Task: estimate the r2SCAN result for CoB in Pnma.
Answer: total magnetic moment per formula unit 0.00 μB

Q: What does r2SCAN give for tetragonal Ni1 P2 Zr1 in P4/nmm, No. 129?
A: The total magnetic moment is 0.00 μB/formula unit.

Q: What does r2SCAN give for TlZrF6 in Fm-3m?
A: The total magnetic moment is 0.00 μB per formula unit.

Task: estimate the r2SCAN result for monoclinic Ge1 O4 Ra2 in C2/m, No. 12.
Answer: net moment 0.00 μB/formula unit

Q: What does r2SCAN give for orthorhombic Ba1 In2 Pt5 in Pna21, No. 33?
A: The net moment is 0.00 μB/formula unit.

Q: What does r2SCAN give for hexagonal Bi2 Ru1 Zr6 in P-62m, No. 189?
A: The net magnetic moment is 0.00 μB per formula unit.

Task: estimate the r2SCAN+rVV10 result for rhombohedral Br8 Ca3 Cd1 in R-3m, No. 166.
Answer: magnetic moment 0.00 μB per formula unit

Q: What does r2SCAN give for defect stannite zinc thiogallate?
A: The total spin moment per formula unit is 0.00 μB.

Task: estimate the r2SCAN result for trigonal Co3 Ge2 Mn1 in P-3m1, No. 164.
Answer: net magnetisation 6.23 μB per formula unit

Q: What does HSE12s give for L12 MnNi3 in Pm-3m?
A: The net moment is 6.34 μB/formula unit.

Q: What does r2SCAN give for orthorhombic Co5 Si1 in Pmmn, No. 59?
A: The magnetic moment per formula unit is 8.24 μB.

Task: estimate the r2SCAN+U result for rhombohedral B2 Ba1 Ni1 O6 in R-3, No. 148.
Answer: total magnetic moment per formula unit 0.00 μ_B

Q: What does r2SCAN+rVV10 give for trigonal Ca2 F6 Pb1 in P-3m1, No. 164?
A: The net moment is 0.00 μB/formula unit.

Task: estimate the HSE06 result for rhombohedral Gd3 O1 Zn1 in R-3m, No. 166.
Answer: magnetic moment per formula unit 0.00 μB

Q: What does r2SCAN give for monoclinic Mg3 O12 Si4 in Cc, No. 9?
A: The magnetic moment is 0.00 μB/formula unit.

Task: estimate the r2SCAN result for triclinic Ba3 F16 Pt3 in P-1, No. 2.
Answer: magnetic moment 0.00 μB/formula unit

Q: What does PBEsol give for PrAuAl3 in I4mm (remark: another spin order may be lower)?
A: The total spin moment is 2.14 μB/formula unit.

Task: estimate the r2SCAN result for hexagonal C2 Sb1 Sc3 in P63/mmc, No. 194.
Answer: magnetic moment 0.16 μB/formula unit

Q: What does rev-vdW-DF2 give for cubic Ni1 Si1 V1 in F-43m, No. 216 (remark: another spin order may be lower)?
A: The net magnetisation is 0.87 μB per formula unit.

Task: estimate the r2SCAN result for tetragonal O6 Ti1 Zr2 in P42/mnm, No. 136.
Answer: total magnetic moment 0.00 μB/formula unit

Task: estimate the r2SCAN+rVV10 result for La2MgPtSe5 in Pc.
Answer: magnetic moment 0.00 μB per formula unit

Q: What does r2SCAN give for hexagonal Co1 Sn1 Zr1 in P-62m, No. 189?
A: The total spin moment per formula unit is 0.00 μB.

Q: What does r2SCAN give for cadmium thiogallate (CdGa2S4)?
A: The total magnetic moment is 0.00 μB/formula unit.

Task: estimate the r2SCAN result for cubic Al7 Pd16 Zr6 in Fm-3m, No. 225.
Answer: total spin moment 0.00 μB per formula unit